{"compound": "tetragonal Ru2Si3", "space_group": "P-4c2", "system": "holes", "method": "HSE06+SOC", "Seebeck coefficient at 600 K (doping 1e+18 per cm³) [μV/K]": 472, "Seebeck coefficient at 600 K (doping 1e+19 per cm³) [μV/K]": 278, "Seebeck coefficient at 600 K (doping 1e+20 per cm³) [μV/K]": 116, "Seebeck coefficient at 600 K (doping 1e+21 per cm³) [μV/K]": 65}
{"compound": "magnesium mercury telluride (MgHg₂Te₃)", "space_group": "Cc", "system": "conduction electrons", "method": "HSE06+SOC", "Seebeck coefficient at 600 K (doping 1e+18 per cm³) [μV/K]": -266, "Seebeck coefficient at 600 K (doping 1e+19 per cm³) [μV/K]": -108}
{"compound": "Na₄P₂S₆", "space_group": "C2/m", "system": "conduction electrons", "method": "r2SCAN+SOC", "Seebeck coefficient at 600 K (doping 1e+18 per cm³) [μV/K]": -582, "Seebeck coefficient at 600 K (doping 1e+19 per cm³) [μV/K]": -385, "Seebeck coefficient at 600 K (doping 1e+20 per cm³) [μV/K]": -206, "Seebeck coefficient at 600 K (doping 1e+21 per cm³) [μV/K]": -74}
{"compound": "monoclinic Mg₂NiH₄", "system": "conduction electrons", "method": "r2SCAN+SOC", "Seebeck coefficient at 600 K (doping 1e+18 per cm³) [μV/K]": -648, "Seebeck coefficient at 600 K (doping 1e+19 per cm³) [μV/K]": -450, "Seebeck coefficient at 600 K (doping 1e+20 per cm³) [μV/K]": -256, "Seebeck coefficient at 600 K (doping 1e+21 per cm³) [μV/K]": -104}